Computed values

PET-OMat-S (machine-learned potential) run on VCo₂Si₆ in #164 finished: unit cell volume (Z = 1) = 123.1 Å³
HSEsol run on caesium lead bromide (CsPbBr₃) in #63 finished: unit cell volume (20 atoms) = 791.8 Å³
r2SCAN run on SnTl₂ in #63 finished: unit cell volume (12 atoms) = 355.1 Å³, volume per atom = 29.59 Å³
PET-OMat-S (machine-learned potential) run on hexagonal close-packed elemental lead finished: unit cell volume (2 atoms) = 64.88 Å³
r2SCAN run on Ru₄EuLaSi₄ in #123 finished: unit cell volume (Z = 1) = 176.6 Å³
r2SCAN run on Cr3Si-type PtTi₃ finished: unit cell volume = 127.6 Å³, number of atoms in the cell = 8
SevenNet-l3i5 (machine-learned potential) run on Nb₂Al₂Ca₃BaO₁₂ in #107 finished: unit cell volume = 493.7 Å³, number of atoms in the cell = 40
PBEsol run on Ru₄CrV₃ in #229 finished: unit cell volume = 209.2 Å³, number of atoms in the cell = 16
PET-OMat-S (machine-learned potential) run on WMoN2 in P-3m1 finished: unit cell volume (16 atoms) = 163.1 Å³
optPBE-vdW run on Cu₂Pt in #139 finished: unit cell volume (6 atoms) = 80.50 Å³
optB88-vdW run on Hg₂BC₂ in #139 finished: unit cell volume = 145.3 Å³, number of atoms in the cell = 10
PET-OMAD-S (machine-learned potential) run on cristobalite-type boron orthophosphate finished: unit cell volume (12 atoms) = 128.5 Å³
r2SCAN+U run on VFeLaCaO₆ in #7 finished: unit cell volume = 230.8 Å³, number of atoms in the cell = 20, volume per atom = 11.54 Å³
PBEsol run on NiAg₄Fe₅ in #47 finished: unit cell volume (Z = 1) = 135.3 Å³
r2SCAN run on thiospinel copper cobalt sulfide finished: unit cell volume (56 atoms) = 837.8 Å³
PBEsol run on HgCd₂SeTe₂ in #8 finished: unit cell volume (12 atoms) = 386.2 Å³
PBE run on ordered PbGe₀.₅Si₀.₅ in #160 finished: unit cell volume (hexagonal axes) = 350.3 Å³, number of atoms in the cell = 12
PET-OMat-S (machine-learned potential) run on GaMn in #198 finished: unit cell volume (Z = 4) = 111.9 Å³
r2SCAN run on Pb₃Ni₂Ca₁₂ in #139 finished: unit cell volume (Z = 2) = 1048 Å³
PBEsol run on BaHfAl in Cmcm finished: unit cell volume (156 atoms) = 5104 Å³, volume per atom = 32.72 Å³
PET-OMat-S+D3(BJ) (machine-learned potential) run on Bi₂Sb₄Te₉ in #12 finished: unit cell volume = 980.2 Å³, number of formula units Z = 2
r2SCAN+D3(BJ) run on BTe in #166 finished: unit cell volume (hexagonal axes) = 247.9 Å³, number of formula units Z = 6
r2SCAN run on Ta4Al3 in P6/mmm finished: unit cell volume = 115.9 Å³, number of formula units Z = 1
GFN1-xTB (tight binding) run on cubic BAs in F-43m finished: unit cell volume = 104.4 Å³, number of atoms in the cell = 8